Simulation summary

| Crystal | Space group | Method | Result |
|---|---|---|---|
| PbAlBrCl<sub>4</sub> | C2/m, No. 12 | r²SCAN+rVV10 | nearest-neighbour bond length d(Al–Cl) 2.15 Å; nearest-neighbour bond length d(Pb–Br) 2.82 Å |
| RaSr<sub>3</sub>Cl<sub>8</sub> | I4/mmm, No. 139 | r²SCAN+rVV10 | nearest-neighbour bond length d(Sr–Cl) 3.03 Å; nearest-neighbour bond length d(Ra–Cl) 3.17 Å |
| C1b MgAgAs | - | r2SCAN | nearest-neighbour bond length d(Ag–As) 2.72 Å; nearest-neighbour bond length d(Mg–As) 2.72 Å |
| Pt<sub>3</sub>Ge<sub>2</sub> | Cmcm, No. 63 | r2SCAN | nearest-neighbour bond length d(Pt–Ge) 2.55 Å |
| Li<sub>3</sub>PaV<sub>2</sub>S<sub>6</sub> | C2/m, No. 12 | r2SCAN | nearest-neighbour bond length d(V–S) 2.53 Å; nearest-neighbour bond length d(Li–S) 2.56 Å; nearest-neighbour bond length d(Pa–S) 2.64 Å |
| K<sub>3</sub>Cu<sub>3</sub>As<sub>2</sub> | R-3m, No. 166 | r2SCAN | nearest-neighbour bond length d(Cu–As) 2.34 Å; nearest-neighbour bond length d(K–As) 3.32 Å; K–K nearest-neighbor distance 3.67 Å |
| Sc<sub>4</sub>AgGaAl<sub>2</sub> | R-3m, No. 166 | r2SCAN | nearest-neighbour bond length d(Sc–Al) 2.90 Å; nearest-neighbour bond length d(Sc–Ga) 2.90 Å; nearest-neighbour bond length d(Sc–Ag) 2.95 Å |
| AgMn2GeTe4 | I-42m | r²SCAN+rVV10 | nearest-neighbour bond length d(Mn–Te) 2.70 Å; nearest-neighbour bond length d(Ge–Te) 2.73 Å; nearest-neighbour bond length d(Ag–Te) 2.78 Å |
| Ca<sub>3</sub>Au<sub>4</sub>Al<sub>4</sub> | I-43m, No. 217 | r2SCAN | nearest-neighbour bond length d(Au–Al) 2.45 Å; nearest-neighbour bond length d(Ca–Au) 3.22 Å |
| MgAg<sub>5</sub>Sn | C2/c, No. 15 | r2SCAN | nearest-neighbour bond length d(Mg–Ag) 2.75 Å; nearest-neighbour bond length d(Ag–Sn) 2.77 Å; Ag–Ag nearest-neighbor distance 2.82 Å |
| MgCd2Br6 | C2/m | r²SCAN+rVV10 | nearest-neighbour bond length d(Mg–Br) 2.68 Å; nearest-neighbour bond length d(Cd–Br) 2.77 Å |
| La<sub>2</sub>MgIr<sub>4</sub>Sn<sub>3</sub> | P-4m2, No. 115 | r2SCAN | nearest-neighbour bond length d(Ir–Sn) 2.62 Å; nearest-neighbour bond length d(Mg–Ir) 2.69 Å; nearest-neighbour bond length d(La–Ir) 3.34 Å |
| Li<sub>4</sub>SbS<sub>4</sub> | Cmcm, No. 63 | r2SCAN | nearest-neighbour bond length d(Li–S) 2.36 Å; nearest-neighbour bond length d(Sb–S) 2.42 Å |
| Cs<sub>2</sub>CoPd<sub>2</sub>S<sub>4</sub> | Fmmm, No. 69 | r²SCAN+rVV10 | nearest-neighbour bond length d(Co–S) 2.22 Å; nearest-neighbour bond length d(Pd–S) 2.36 Å; nearest-neighbour bond length d(Cs–S) 3.56 Å |
| BaSrGa2Ge2 | P63/mmc | r2SCAN | nearest-neighbour bond length d(Ga–Ge) 2.53 Å; nearest-neighbour bond length d(Sr–Ga) 3.23 Å; nearest-neighbour bond length d(Ba–Ge) 3.42 Å |
| SrAgZnSn<sub>2</sub> | I-4m2, No. 119 | r2SCAN | nearest-neighbour bond length d(Ag–Sn) 2.77 Å; nearest-neighbour bond length d(Zn–Sn) 2.77 Å; nearest-neighbour bond length d(Sr–Sn) 3.56 Å |
| Mo<sub>3</sub>Se<sub>2</sub>S<sub>2</sub> | P1, No. 1 | r2SCAN | nearest-neighbour bond length d(Mo–S) 2.40 Å; nearest-neighbour bond length d(Mo–Se) 2.52 Å |
| La<sub>2</sub>Co<sub>2</sub>Ga | Immm, No. 71 | r2SCAN | nearest-neighbour bond length d(Co–Ga) 2.48 Å; nearest-neighbour bond length d(La–Co) 2.95 Å |
| Sr2NiMoO6 | P21/c | r²SCAN+U | nearest-neighbour bond length d(Mo–O) 1.91 Å; nearest-neighbour bond length d(Ni–O) 2.05 Å; nearest-neighbour bond length d(Sr–O) 2.55 Å |
| EuCmV<sub>2</sub>O<sub>8</sub> | I-4m2, No. 119 | r2SCAN | nearest-neighbour bond length d(V–O) 1.71 Å; nearest-neighbour bond length d(Eu–O) 2.37 Å; Cm–O nearest-neighbor distance 2.38 Å |
| Mn<sub>2</sub>SnO<sub>4</sub> | Pbam, No. 55 | r²SCAN+U | nearest-neighbour bond length d(Sn–O) 2.06 Å; nearest-neighbour bond length d(Mn–O) 2.12 Å |
| BaCe<sub>2</sub>CuSe<sub>5</sub> | I4/mcm, No. 140 | r²SCAN+rVV10 | nearest-neighbour bond length d(Cu–Se) 2.37 Å; nearest-neighbour bond length d(Ce–Se) 2.87 Å; nearest-neighbour bond length d(Ba–Se) 3.46 Å |
| SrAu<sub>2</sub>Zn<sub>3</sub> | P6/mmm, No. 191 | r2SCAN | nearest-neighbour bond length d(Au–Zn) 2.70 Å; nearest-neighbour bond length d(Sr–Au) 3.22 Å |
| Hf<sub>2</sub>NbMo<sub>3</sub> | R-3m, No. 166 | r2SCAN | Mo–Mo nearest-neighbor distance 2.68 Å; nearest-neighbour bond length d(Nb–Mo) 2.71 Å; nearest-neighbour bond length d(Hf–Nb) 3.14 Å |
| Cu<sub>15</sub>ZnAl<sub>4</sub> | P4/mmm, No. 123 | r2SCAN | nearest-neighbour bond length d(Cu–Al) 2.56 Å; Cu–Cu nearest-neighbor distance 2.56 Å; nearest-neighbour bond length d(Cu–Zn) 2.56 Å |
| Sc<sub>4</sub>ZrCo | P4/mmm, No. 123 | r2SCAN | nearest-neighbour bond length d(Sc–Co) 2.72 Å; Sc–Sc nearest-neighbor distance 3.03 Å; Zr–Zr nearest-neighbor distance 3.19 Å |
| BiIn<sub>2</sub>IrO<sub>8</sub> | Cmmm, No. 65 | r2SCAN | nearest-neighbour bond length d(Ir–O) 1.92 Å; nearest-neighbour bond length d(Bi–O) 2.07 Å; nearest-neighbour bond length d(In–O) 2.12 Å |
| Y2IrSi2 | C2/m | r2SCAN | nearest-neighbour bond length d(Ir–Si) 2.41 Å; nearest-neighbour bond length d(Y–Si) 2.88 Å |
| Hf<sub>3</sub>Mn<sub>2</sub>Si<sub>3</sub> | Cmcm, No. 63 | r2SCAN | nearest-neighbour bond length d(Mn–Si) 2.34 Å; nearest-neighbour bond length d(Hf–Si) 2.72 Å |
| AuTi3S6 | R-3 | r2SCAN | nearest-neighbour bond length d(Ti–S) 2.42 Å; nearest-neighbour bond length d(Au–S) 2.63 Å |
| Mg<sub>2</sub>Cu | I4/mcm, No. 140 | r2SCAN | Cu–Cu nearest-neighbor distance 2.60 Å; nearest-neighbour bond length d(Mg–Cu) 2.71 Å |
| Sc<sub>2</sub>TeS<sub>2</sub> | Immm, No. 71 | r²SCAN+rVV10 | nearest-neighbour bond length d(Sc–S) 2.56 Å; nearest-neighbour bond length d(Sc–Te) 2.89 Å |